Calculated properties

With PET-MAD-S 1.6 (machine-learned potential), we obtain for PtRh (No. 166) a volume of the conventional unit cell (hexagonal axes, Z = 3) of 87.34 Å³ and a volume per atom of 14.56 Å³.

Calculations on NpSbTe (P4/nmm) with r2SCAN+rVV10 yield a volume of the conventional unit cell (6 atoms) of 174.1 Å³.

With DFT-PBEsol, we obtain for MoW7 (No. 115) a volume of the conventional unit cell of 127.4 Å³, a number of formula units Z of 1 and a volume per atom of 15.92 Å³.

With optB86b-vdW, we obtain for ScLaSi (No. 129) a volume of the conventional unit cell (Z = 2) of 147.8 Å³ and a volume per atom of 24.63 Å³.

Calculations on SnGe2O6 (P-31m) with TPSS yield a volume of the conventional unit cell (9 atoms) of 94.33 Å³.

Calculations on VOF2 (C2/c) with AM05 yield a volume of the conventional unit cell (16 atoms) of 188.5 Å³.

With DFT-PBEsol, we obtain for TiMo3CN3 (P3m1) a volume of the conventional unit cell of 78.65 Å³ and a number of formula units Z of 1.

Calculations on SrCaSeS3 (Aem2) with DFT-r2SCAN yield a volume of the conventional unit cell of 562.6 Å³, a number of formula units Z of 4 and a volume per atom of 23.44 Å³.